First-principles data

We ran DFT-r2SCAN on MnFe4CoRh2 (space group P4mm) and found that its formation energy is -0.21 eV/atom.
When Sc3As2S (space group P-3m1) is calculated with DFT (LDA) (remark: doubtful: it includes the strain energy of another functional's geometry), the formation energy is -1.69 eV/atom.
When rammelsbergite (NiAs2) (space group Pnnm) is calculated with DFT-HSE06 (remark: doubtful: it includes the strain energy of another functional's geometry), the formation energy is -0.32 eV/atom.
When cubic perovskite BaNbO$_{3}$ (space group Pm-3m) is calculated with DFT (LDA), the formation energy is -3.41 eV/atom.
We ran DFT-PBEsol on VSn$_{3}$ (space group I4/mmm) and found that its formation energy is 0.29 eV/atom.
We ran DFT-r2SCAN on NaAuSe$_{2}$ (space group P2$_{1}$/c) and found that its formation energy is -0.61 eV/atom.
When Ta$_{3}$SbS$_{8}$ (space group P6$_{3}$mc) is calculated with DFT-r2SCAN, the formation energy is -0.92 eV/atom.
When BaU$_{4}$O$_{10}$ (space group I4/mmm) is calculated with r2SCAN+U, the formation energy is -3.50 eV/atom.